First-principles data

r²SCAN+rVV10 gives a (10-11)-oriented Bi$_{8}$Te$_{3}$ surface (No. 166) (terminated by half a layer of Te, with Bi, Bi, Te, Bi, Bi and Bi beneath) a directionally averaged tensile surface stress of 0.7 N/m.
r²SCAN+rVV10 predicts that a (110)-oriented K$_{2}$GeAs$_{2}$ surface (No. 72) (K-terminated, with As beneath) has a directionally averaged tensile surface stress of 0.1 N/m.
r2SCAN gives a (101)-oriented YRh$_{4}$Si$_{2}$ surface (No. 62) (Si-terminated, with Rh beneath) a directionally averaged tensile surface stress of 1.4 N/m.
r2SCAN gives a (210)-oriented NbIrSi surface (No. 62) (Si-terminated, with Nb beneath) a directionally averaged tensile surface stress of 3.5 N/m.